Si3CSn2 [Imm2], -0.75% biaxial strain in the (100) plane by r²SCAN => lowest zone-center optical phonon frequency (negative if imaginary) 65.15 cm-1
CsK2BiF6 [R3], at 1.5 GPa by PBEsol => lowest zone-center optical phonon frequency (negative if imaginary) 61.60 cm-1, average electronic part of the relative permittivity 2.323, zero-frequency electronic refractive index (directional average) 1.524, birefringence Δn (ne − no) -0.023
Sr2IrGe [R3m] by HSE06 => lowest zone-center optical phonon frequency (negative if imaginary) 78.05 cm-1
lanthanum sesquioxide [Pnma] by PBEsol => lowest zone-center optical phonon frequency (negative if imaginary) 40.56 cm-1, average electronic part of the relative permittivity 5.186, zero-frequency electronic refractive index (directional average) 2.277; vs experimental value: La2O3 (P-3m1): electronic permittivity 4 (from refractive index squared); La2O3 (phase not stated): refractive index 1.88 (at 525 nm, approximate, for 500-550 nm)
Hf3Mn2Pd [P4/mmm] by PBEsol => lowest zone-center optical phonon frequency (negative if imaginary) 56.86 cm-1
Li2CuBi [Cmcm] by PBEsol => lowest zone-center optical phonon frequency (negative if imaginary) 39.59 cm-1
Al3PAsSb [C2221], at 3 GPa by r²SCAN => lowest zone-center optical phonon frequency (negative if imaginary) 78.09 cm-1, lattice thermal conductivity (κxx + κyy + κzz)/3 at 300 K 35.46 W/m-K, average κL at 300 K (isotopically pure) 35.98 W/m-K
NaH2SI [Pmma] by r²SCAN => lowest zone-center optical phonon frequency (negative if imaginary) 43.71 cm-1, average electronic part of the relative permittivity 2.890, zero-frequency electronic refractive index (directional average) 1.700
V2ZrS5Te [P3m1], on the lattice of V2MoS5Te by r²SCAN+D3(BJ) => lowest zone-center optical phonon frequency (negative if imaginary) 22.56 cm-1
Ti3ZnN [P6_3/mmc] by PET-OMat-S (machine-learned potential) => lowest zone-center optical phonon frequency (negative if imaginary) 101.2 cm-1
SrBi2Al2O7 [R32] by r²SCAN => lowest zone-center optical phonon frequency (negative if imaginary) 35.42 cm-1, average electronic part of the relative permittivity 3.430, zero-frequency electronic refractive index (directional average) 1.852, birefringence Δn (ne − no) -0.144
Ti3N [Cmmm] by HSEsol => lowest zone-center optical phonon frequency (negative if imaginary) 173.2 cm-1
SrLuO4 [Cm] by MACE-MPA-0 (machine-learned potential) => lowest zone-center optical phonon frequency (negative if imaginary) 78.11 cm-1
Ti3Mo3Ge2Si [P-62m], -1% uniaxial strain along [0001] by PBEsol => lowest zone-center optical phonon frequency (negative if imaginary) 131.4 cm-1
Al7N3Sb4 [R3] by PET-OMat-S (machine-learned potential) => lowest zone-center optical phonon frequency (negative if imaginary) 79.64 cm-1
La2ScGe2 [Immm] by PET-OMAD-S (machine-learned potential) => lowest zone-center optical phonon frequency (negative if imaginary) 86.76 cm-1